Calculated properties

In2GaAl3P6 (space group C222, orthorhombic) by BEEF-vdW -> calculated lowest direct bandgap 1.942 eV
cubic GaP (100)/tetragonal SrWO4 (001) interface by r2SCAN+rVV10 with HSE06 band edges -> VBM of GaP relative to SrWO4 4.15 eV, CBM of GaP relative to SrWO4 0.417 eV
Sc4Cu3Zn (space group Pmmm, orthorhombic) by r²SCAN -> DOS at the Fermi level 0.66 per eV per atom
La4As2SbBi (space group P2/m), neutral H interstitial, 32-atom cell, from the pure elements by r²SCAN -> formation energy E_f 0.59 eV
Sr4Au3Ge (space group Pmm2, orthorhombic) by r²SCAN -> Drude plasma frequency 3.02 eV, Fermi-surface rms average of vF 3.72 ×10⁵ m/s, λ × ρ0 22.8 ×10⁻¹⁶ Ω m², minimum plasma energy ħω_p 2.25 eV, Drude plasma energy (maximum over directions) 3.52 eV, ρ × λ (best axis) 16.1 ×10⁻¹⁶ Ω m²
Cs4Te3SeS2 (space group P1, triclinic), (1-11)-oriented surface by r2SCAN+rVV10 -> surface energy σ 0.26 J/m²
C6H10N2S2 (space group C2/c, monoclinic) by r2SCAN+rVV10 -> average volume of carbon atoms by Bader partitioning 8.7 Å3, average volume of hydrogen atoms by Bader partitioning 5.9 Å3, average volume of nitrogen atoms by Bader partitioning 11.4 Å3, average volume of sulfur atoms by Bader partitioning 29.4 Å3
thallium indium disulfide-III (space group P6_3/mmc, hexagonal), hole carriers by r2SCAN+SOC (remark: The undoped crystal's own electrons and holes change the coefficient by 10 μV/K or more up to 10¹⁸ per cm³ at 600 K and up to 10¹⁹ at 900 K, and the second set's often at heavier doping and lower temperature too. Those values hang on the gap, and on giving electrons and holes the same relaxation time. r2SCAN usually makes a gap too narrow. HSE06 gives these bands a gap of 0.82 eV) -> largest ratio of power factor to scattering time at 300 K 7.4 ×10¹⁰ W/(m K² s), largest ratio of power factor to scattering time at 600 K 16 ×10¹⁰ W/(m K² s)
half-Heusler TiPtGe, nitrogen replacing germanium by r2SCAN with HSE06 band edges -> ZPL position for electron capture by a center of charge -1 0.88 eV, reorganisation energy λ for electron capture by a centre of charge -1 0.11 eV, luminescence band maximum for radiative capture of an electron by the defect with charge -1 0.77 eV, FWHM at 300 K of the luminescence from electron capture by a centre of charge -1 0.17 eV
Zr4V2In3C3 (space group C2/c, monoclinic) by r²SCAN -> DOS at the Fermi level 0.42 per eV per atom
GaN with an a-In0.5Y0.5O1.29N0.14 overlayer by r2SCAN with hybrid band edges (remark: a learned potential made the glass) -> VBM of GaN relative to In0.5Y0.5O1.29N0.14 0.731 eV
Cu2ZnSiTe2Se2 (space group Fmm2, orthorhombic) by r2SCAN+SOC (remark: The undoped crystal's own electrons and holes change the coefficient by 10 μV/K or more up to 10¹⁹ per cm³ at 600 K and up to 10¹⁹ at 900 K, and the second set's often at heavier doping and lower temperature too. Those values, of which some even have their sign reversed, hang on the gap, and on giving electrons and holes the same relaxation time. r2SCAN usually makes a gap too narrow. HSE06 gives these bands a gap of 0.85 eV) -> intrinsic Seebeck coefficient along the c axis at 300 K -159 μV/K, intrinsic Seebeck coefficient along the c axis at 600 K -129 μV/K, intrinsic Seebeck coefficient along the c axis at 900 K -127 μV/K
film of orthorhombic SrCO3 (100) on hexagonal WSe2 (0001), fit 2 by r2SCAN+rVV10 -> W_sep 0.268 J/m², minimum atom–atom distance between film and substrate 3.04 angstrom, dipole-induced potential shift at the interface -0.0618 eV
RbLiZnSe2 (space group I-4m2, tetragonal), antimony replacing selenium, site fraction 1/18 by HSE -> lattice parameter a 4.177 angstrom, c-axis length 14.42 angstrom, average nearest-neighbor distance at the 4-coordinate dopant site 2.750 angstrom, relative change in volume per atom 1.608 %
C20H11ClN2O2 (space group P-1, triclinic) by r2SCAN+rVV10 -> C 2p orbital occupancy per atom 2.7, centroid of the occupied C 2p PDOS (E_VBM = 0) -5.02 eV, H 1s orbital occupancy per atom 0.7, centroid of the occupied H 1s PDOS (E_VBM = 0) -5.84 eV, O 2p orbital occupancy per atom 4.5, centroid of the occupied O 2p PDOS (E_VBM = 0) -3.97 eV
BaLaGa4 (space group Immm, orthorhombic) by r²SCAN -> calculated VBM–CBM gap 0.00 eV
Ce2CoNi2 (space group C2/m, monoclinic) by r²SCAN -> Drude plasma frequency 2.30 eV, Fermi-surface rms average of vF 2.06 ×10⁵ m/s, λ × ρ0 21.1 ×10⁻¹⁶ Ω m², minimum plasma energy ħω_p 1.77 eV, Drude plasma energy (maximum over directions) 2.80 eV, ρ × λ (best axis) 14.9 ×10⁻¹⁶ Ω m²
Na2PaSnTe4 (space group P2/m, monoclinic) by r2SCAN+rVV10 shifted to the HSE06 gap -> refractive index in the long-wavelength limit 3.16, high-frequency dielectric constant 10.0, refractive index at 589 nm 2.90, long-wavelength birefringence 1.145, Δn at 589 nm 1.049, photon energy at which the direct absorption coefficient reaches 1 μm⁻¹ 1.17 eV
CaY2Se4 (space group Cmcm, orthorhombic) by r2SCAN+rVV10 shifted to the HSE06 gap -> index of refraction along a at a wavelength of 589 nm 2.76, b-axis refractive index at 589 nm 2.75, n (E ∥ c, λ = 589 nm) 2.67
B2 YMg (space group Pm-3m, cubic) by r²SCAN -> slope of ω(P) for the highest-energy phonon 6.8 cm-1/GPa, Gruneisen parameter of the highest phonon mode 1.30, minimum mode Grüneisen parameter γ_min (ω ≥ 50 cm-1) 1.3, bulk modulus of elasticity 44 GPa; vs experiment: bulk modulus 42 GPa (Voigt average from measured stiffnesses)
Ba3Pt2Ag2Zn4 (space group P-3m1, trigonal) by r²SCAN -> unscreened intraband plasma energy 3.84 eV, minimum unscreened plasma energy over polarizations 2.67 eV, first (lowest) plasmon energy 6.80 eV, plasmonic FOM (−Re ε/Im ε) at 633 nm 0.30, solar energy absorption of an opaque layer 42 %, visible transmittance T_vis at a film thickness of 10 nm 33 %
CaFeSbO5 (space group C2/c, monoclinic) by r2SCAN+U -> average spin moment per Fe atom including induced moments 5 μ_B
LaInTeO6 (space group P-31c), electrons by HSE06+SOC -> Seebeck coefficient α for a doping density of 1e+18/cm³ at 300 K -393 μV/K, Seebeck coefficient α for a doping density of 1e+19/cm³ at 300 K -203 μV/K, Seebeck coefficient α for a doping density of 1e+20/cm³ at 300 K -65 μV/K
Ba2Cd2As3 (space group C2/m) by r2SCAN+rVV10 -> shear elastic modulus 30.1 GPa, Young's modulus (Y) 74.8 GPa, Poisson ratio (ν) 0.24, ρ 6.00 g/cc, bulk modulus of elasticity 48.0 GPa, AU 0.20
YAuGa (space group C2/m, monoclinic) by r²SCAN -> total DOS at the Fermi energy calculated with SOC 0.34 per eV per atom
Sc2AuZn (space group P4/mmm, tetragonal) by r2SCAN+rVV10 -> heat of formation -0.65 eV per atom
CoGaGe (space group P4/nmm, tetragonal) by r²SCAN -> heat of formation -0.14 eV per atom
La2TaIr4Si3 (space group P-4m2) by r²SCAN -> absorption cross section per unit volume of a small sphere in water from 400 to 700 nm 11 μm²/μm³, absorption cross section per unit volume of a small sphere in water from 700 to 1350 nm 5.7 μm²/μm³
PbCd4SeTe4 (space group I4/mmm, tetragonal) by DFT-LDA -> density of states N(E) averaged over approximately EF ± 0.2 eV 0.380 states/eV per atom
La2In3Ge2 (space group C2/m, monoclinic) by r²SCAN -> La 5d partial density of states at the Fermi level per eV per La atom 0.50, La 4f partial density of states at the Fermi level per eV per La atom 0.085, In 5s partial density of states at the Fermi level per eV per In atom 0.063, In 5p partial density of states at the Fermi level per eV per In atom 0.24, Ge 4s partial density of states at the Fermi level per eV per Ge atom 0.030, Ge 4p partial density of states at the Fermi level per eV per Ge atom 0.18
C5H8FNO2 (space group P2_12_12_1, orthorhombic) by r2SCAN+rVV10 -> heat of formation -0.52 eV per atom
YRh3SiB (space group P-6m2) by r²SCAN -> hyperbolic spectral bandwidth Δ(ħω) 0.00 eV, mean imaginary part of the interband dielectric function from 800 to 2500 nm 30